Simulation summary

## GaZn2Pt3 (Cmmm, orthorhombic)
r²SCAN results
conventional cell volume: 343.9 Å³
number of atoms in the cell: 24

## yttrium monochloride (YCl) (R-3m, rhombohedral)
LDA results
conventional cell volume (hexagonal axes): 306.1 Å³
number of formula units Z: 6

## ordered Sr0.5Ca0.5Hf0.5Ti0.5O3 (F-43m, cubic)
MACE-MPA-0 (machine-learned potential) results
conventional cell volume (40 atoms): 518.9 Å³
volume per atom: 12.97 Å³

## GaPtPd5La2 (Cm, monoclinic)
GGA-PBEsol results
conventional cell volume: 332.8 Å³
number of atoms in the cell: 18

## AlInO3 (P21/m, monoclinic)
MACE-MPA-0 (machine-learned potential) results
conventional cell volume: 129.3 Å³
number of atoms in the cell: 10

## ZnPdZr4 (P4/mmm, tetragonal)
GGA-PBEsol results
conventional cell volume (Z = 1): 116.9 Å³

## KLaS2 (R-3m)
r²SCAN results
conventional cell volume (hexagonal axes, Z = 3): 350.1 Å³

## MgB2C2 (I4/mcm, tetragonal)
GGA-PBEsol results
conventional cell volume: 180.3 Å³
number of formula units Z: 4

## ordered SnS0.5Se0.5 (I41/amd, tetragonal)
BEEF-vdW results
conventional cell volume: 436.9 Å³
number of atoms in the cell: 16

## NbFr2SeCl5 (I4mm, tetragonal)
r2SCAN+D3(BJ)-ATM results
conventional cell volume (18 atoms): 583.1 Å³

## U4MnN8 (P-1, triclinic)
r²SCAN results
conventional cell volume: 178.5 Å³
number of atoms in the cell: 13
volume per atom: 13.73 Å³

## Sr2Mg2SiGe (P4mm)
optPBE-vdW results
conventional cell volume: 157.2 Å³
number of formula units Z: 1

## Nb2VIr (Ama2)
GGA-PBEsol results
conventional cell volume (16 atoms): 249.7 Å³

## Zn2HgCd3Te5Se (Cm, monoclinic)
optPBE-vdW results
conventional cell volume: 799.5 Å³
number of atoms in the cell: 24

## RhYP (P63/mmc, hexagonal)
r²SCAN results
conventional cell volume (6 atoms): 111.4 Å³

## In5N3As2 (C2, monoclinic)
GGA-PBEsol results
conventional cell volume (20 atoms): 392.2 Å³